In the lab, RuS2 (Pa-3) shows a smallest direct gap of 1.85 eV.
Task: estimate the LDA result for pyrite-type RuS2.
Answer: calculated smallest direct gap 0.74 eV

Q: What does HSE06 give for SnMgNa2Se4 (No. 125)?
A: The calculated smallest direct gap is 2.00 eV.

Task: estimate the r2SCAN+rVV10 result for Ca4SbAsI2 (No. 10).
Answer: calculated smallest direct gap 1.38 eV and calculated E_g (with SOC) 1.28 eV

Task: estimate the r2SCAN result for Li2SiO3 (Cmc21).
Answer: calculated smallest direct gap 6.37 eV